Crystal, Symmetry, Functional, cV(298 K) [kJ/(kg K)]
C5H9N2O8Tm, C2221, r²SCAN+rVV10, 0.752